Calculations on monoclinic Li2PbIrCl8 [P2/m] with r2SCAN yield an E_hull of 70 meV per atom, a cohesion energy of 3.19 eV per atom, a DOS at the Fermi level of 0.31 per eV per atom, a Sommerfeld constant without mass enhancement of 8.8 mJ/(mol K²), a calculated density of 4.11 g/cm3 and a formation energy E_f calculated with spin–orbit coupling (SOC) of -1.219 eV per atom.

With r2SCAN, we obtain for BaAg2Bi2O6 [C2/m] an E_hull of 156 meV per atom, a cohesion energy of 3.77 eV per atom, a DOS at the Fermi level of 0.04 per eV per atom, a Sommerfeld constant without mass enhancement of 1.1 mJ/(mol K²), a calculated density of 6.48 g/cm3 and a formation energy E_f calculated with spin–orbit coupling (SOC) of -1.014 eV per atom.

Calculations on orthorhombic Sr3Ni4Ir2As6 [Immm] with r2SCAN yield an E_hull of 30 meV per atom, a cohesion energy of 4.40 eV per atom, a DOS at the Fermi level of 0.50 per eV per atom, a Sommerfeld constant without mass enhancement of 17.5 mJ/(mol K²), a calculated density of 7.71 g/cm3 and a formation energy E_f calculated with spin–orbit coupling (SOC) of -0.700 eV per atom.

Calculations on orthorhombic SrZnIn2 [Cmcm] with r2SCAN yield an E_hull of 91 meV per atom, a cohesion energy of 2.42 eV per atom, a DOS at the Fermi level of 0.32 per eV per atom, a Sommerfeld constant without mass enhancement of 3.00 mJ/(mol K²) and a calculated density of 6.11 g/cm3.

With r2SCAN, we obtain for cubic SrAg3Pd4O12 [Im-3] an E_hull of 30 meV per atom, a cohesion energy of 3.72 eV per atom, a DOS at the Fermi level of 0.41 per eV per atom, a Sommerfeld constant without mass enhancement of 19.4 mJ/(mol K²) and a calculated density of 7.50 g/cm3.

With r2SCAN+U, we obtain for monoclinic Sr2CoRhO6 [C2/m] an E_hull of 0.0 meV per atom, a DOS at the Fermi level of 0.23 per eV per atom, a Sommerfeld constant without mass enhancement of 5.3 mJ/(mol K²) and a calculated density of 6.03 g/cm3.

Calculations on monoclinic Tl3Th2PuTe6 [C2/m] with r2SCAN+rVV10 yield an E_hull of 64 meV per atom, a cohesion energy of 4.22 eV per atom, a DOS at the Fermi level of 0.43 per eV per atom, a Sommerfeld constant without mass enhancement of 12.1 mJ/(mol K²), a calculated density of 8.13 g/cm3 and a formation energy E_f calculated with spin–orbit coupling (SOC) of -0.964 eV per atom.

Calculations on trigonal BaYPd2Ga2 [P-3m1] with r2SCAN yield an E_hull of 35 meV per atom, a cohesion energy of 4.13 eV per atom, a DOS at the Fermi level of 0.71 per eV per atom, a Sommerfeld constant without mass enhancement of 10.02 mJ/(mol K²) and a calculated density of 6.81 g/cm3.

With r2SCAN, we obtain for Li8GdO6 [R-3] an E_hull of 72 meV per atom, a cohesion energy of 4.38 eV per atom, a DOS at the Fermi level of 0.50 per eV per atom, a Sommerfeld constant without mass enhancement of 17.7 mJ/(mol K²) and a calculated density of 3.57 g/cm3.

With r2SCAN+rVV10, we obtain for monoclinic AlTeSe4 [P2/m] an E_hull of 80 meV per atom, a cohesion energy of 3.18 eV per atom, a DOS at the Fermi level of 0.30 per eV per atom, a Sommerfeld constant without mass enhancement of 4.20 mJ/(mol K²), a calculated density of 5.25 g/cm3 and a formation energy E_f calculated with spin–orbit coupling (SOC) of -0.336 eV per atom.

Calculations on hexagonal Sc6RuIn2 [P-62m] with r2SCAN yield an E_hull of 41 meV per atom, a cohesion energy of 4.36 eV per atom, a DOS at the Fermi level of 1.06 per eV per atom, a Sommerfeld constant without mass enhancement of 22.50 mJ/(mol K²) and a calculated density of 4.90 g/cm3.

Calculations on tetragonal Mg2Rh5GaB2 [P4/mbm] with r2SCAN yield an E_hull of 0.0 meV per atom, a cohesion energy of 5.29 eV per atom, a DOS at the Fermi level of 0.25 per eV per atom, a Sommerfeld constant without mass enhancement of 5.8 mJ/(mol K²) and a calculated density of 8.58 g/cm3.

Calculations on orthorhombic TiRuAs [Ima2] with r2SCAN yield an E_hull of 20 meV per atom, a cohesion energy of 5.41 eV per atom, a DOS at the Fermi level of 0.50 per eV per atom, a Sommerfeld constant without mass enhancement of 3.54 mJ/(mol K²) and a calculated density of 8.36 g/cm3.

Calculations on tetragonal La9ScSn2 [P4/mmm] with r2SCAN yield an E_hull of 44 meV per atom, a cohesion energy of 4.16 eV per atom, a DOS at the Fermi level of 1.09 per eV per atom, a Sommerfeld constant without mass enhancement of 30.8 mJ/(mol K²), a calculated density of 6.41 g/cm3 and a formation energy E_f calculated with spin–orbit coupling (SOC) of -0.335 eV per atom.

With r2SCAN, we obtain for V2MoCr [Imm2] an E_hull of 62 meV per atom, a cohesion energy of 4.63 eV per atom, a DOS at the Fermi level of 0.67 per eV per atom, a Sommerfeld constant without mass enhancement of 6.28 mJ/(mol K²) and a calculated density of 7.70 g/cm3.

Calculations on tetragonal Sr2IrPt3Ge4 [P-4m2] with r2SCAN yield an E_hull of 19 meV per atom, a cohesion energy of 5.13 eV per atom, a DOS at the Fermi level of 0.39 per eV per atom, a Sommerfeld constant without mass enhancement of 9.1 mJ/(mol K²), a calculated density of 10.72 g/cm3 and a formation energy E_f calculated with spin–orbit coupling (SOC) of -0.788 eV per atom.

With r2SCAN, we obtain for cubic YHg [Pm-3m] an E_hull of 0.0 meV per atom, a cohesion energy of 2.88 eV per atom, a DOS at the Fermi level of 0.67 per eV per atom, a Sommerfeld constant without mass enhancement of 3.18 mJ/(mol K²), a calculated density of 9.45 g/cm3 and a formation energy E_f calculated with spin–orbit coupling (SOC) of -0.660 eV per atom.

Calculations on monoclinic Ti3Al7 [C2/m] with r2SCAN yield an E_hull of 13 meV per atom, a cohesion energy of 4.37 eV per atom, a DOS at the Fermi level of 0.47 per eV per atom, a Sommerfeld constant without mass enhancement of 11.0 mJ/(mol K²) and a calculated density of 3.52 g/cm3.

With r2SCAN, we obtain for Ca2Pd2Sn [Fdd2] an E_hull of 0.0 meV per atom, a cohesion energy of 3.94 eV per atom, a DOS at the Fermi level of 0.20 per eV per atom, a Sommerfeld constant without mass enhancement of 2.40 mJ/(mol K²), a calculated density of 5.90 g/cm3 and a formation energy E_f calculated with spin–orbit coupling (SOC) of -0.810 eV per atom.

With r2SCAN, we obtain for Gd5Si3 [P63/mcm] an E_hull of 8 meV per atom, a cohesion energy of 4.99 eV per atom, a DOS at the Fermi level of 0.27 per eV per atom, a Sommerfeld constant without mass enhancement of 5.12 mJ/(mol K²) and a calculated density of 7.07 g/cm3. Experimentally, Gd5Si3 (P63/mcm) has a density of 7.212 g/cm³ (X-ray).

Calculations on monoclinic YbTaH7 [P2_1/m] with r2SCAN yield an E_hull of 0.0 meV per atom, a cohesion energy of 3.27 eV per atom, a DOS at the Fermi level of 0.18 per eV per atom, a Sommerfeld constant without mass enhancement of 3.78 mJ/(mol K²), a calculated density of 7.41 g/cm3 and a formation energy E_f calculated with spin–orbit coupling (SOC) of -0.344 eV per atom.

Calculations on tetragonal HfTa2Si2 [P4/mbm] with r2SCAN yield an E_hull of 65 meV per atom, a cohesion energy of 7.02 eV per atom, a DOS at the Fermi level of 0.21 per eV per atom, a Sommerfeld constant without mass enhancement of 2.50 mJ/(mol K²), a calculated density of 12.22 g/cm3 and a formation energy E_f calculated with spin–orbit coupling (SOC) of -0.704 eV per atom.

Calculations on tetragonal Mg4ZrAu5 [P4/mmm] with r2SCAN yield an E_hull of 18 meV per atom, a cohesion energy of 3.57 eV per atom, a DOS at the Fermi level of 0.33 per eV per atom, a Sommerfeld constant without mass enhancement of 7.8 mJ/(mol K²), a calculated density of 10.85 g/cm3 and a formation energy E_f calculated with spin–orbit coupling (SOC) of -0.617 eV per atom.

Calculations on Hf2Au [I4/mmm] with r2SCAN yield an E_hull of 0.0 meV per atom, a cohesion energy of 5.84 eV per atom, a DOS at the Fermi level of 0.28 per eV per atom, a Sommerfeld constant without mass enhancement of 2.01 mJ/(mol K²), a calculated density of 15.11 g/cm3 and a formation energy E_f calculated with spin–orbit coupling (SOC) of -0.478 eV per atom.

With r2SCAN+U, we obtain for orthorhombic CaMn3O6 [Cmc2_1] an E_hull of 112 meV per atom, a DOS at the Fermi level of 0.13 per eV per atom, a Sommerfeld constant without mass enhancement of 3.1 mJ/(mol K²) and a calculated density of 4.35 g/cm3.

Calculations on orthorhombic V5WMn6 [Cmmm] with r2SCAN yield an E_hull of 56 meV per atom, a cohesion energy of 4.36 eV per atom, a DOS at the Fermi level of 0.68 per eV per atom, a Sommerfeld constant without mass enhancement of 19.3 mJ/(mol K²), a calculated density of 7.91 g/cm3 and a formation energy E_f calculated with spin–orbit coupling (SOC) of -0.133 eV per atom.

With r2SCAN, we obtain for monoclinic CaIr3P2 [C2/m] an E_hull of 46 meV per atom, a cohesion energy of 5.85 eV per atom, a DOS at the Fermi level of 0.30 per eV per atom, a Sommerfeld constant without mass enhancement of 4.26 mJ/(mol K²), a calculated density of 11.99 g/cm3 and a formation energy E_f calculated with spin–orbit coupling (SOC) of -0.787 eV per atom.

With r2SCAN, we obtain for SrNiAgGe2 [I-4m2] an E_hull of 107 meV per atom, a cohesion energy of 3.76 eV per atom, a DOS at the Fermi level of 0.56 per eV per atom, a Sommerfeld constant without mass enhancement of 6.60 mJ/(mol K²) and a calculated density of 6.81 g/cm3.

Calculations on Ni2Sn [P63/mmc] with r2SCAN yield an E_hull of 84 meV per atom, a cohesion energy of 4.28 eV per atom, a DOS at the Fermi level of 0.60 per eV per atom, a Sommerfeld constant without mass enhancement of 4.26 mJ/(mol K²), a calculated density of 9.61 g/cm3 and a formation energy E_f calculated with spin–orbit coupling (SOC) of -0.093 eV per atom.

Calculations on orthorhombic Nb4RhIr3 [Pmmm] with r2SCAN yield an E_hull of 16 meV per atom, a cohesion energy of 7.12 eV per atom, a DOS at the Fermi level of 0.75 per eV per atom, a Sommerfeld constant without mass enhancement of 14.24 mJ/(mol K²), a calculated density of 13.82 g/cm3 and a formation energy E_f calculated with spin–orbit coupling (SOC) of -0.555 eV per atom.

With r2SCAN+U+rVV10, we obtain for Cs2NaMnBr6 [P-3m1] an E_hull of 29 meV per atom, a DOS at the Fermi level of 0.23 per eV per atom, a Sommerfeld constant without mass enhancement of 5.4 mJ/(mol K²) and a calculated density of 4.23 g/cm3.

Calculations on monoclinic Sc6SnAs2Se3 [C2/m] with r2SCAN yield an E_hull of 37 meV per atom, a cohesion energy of 4.97 eV per atom, a DOS at the Fermi level of 0.37 per eV per atom, a Sommerfeld constant without mass enhancement of 10.6 mJ/(mol K²), a calculated density of 5.02 g/cm3 and a formation energy E_f calculated with spin–orbit coupling (SOC) of -1.572 eV per atom.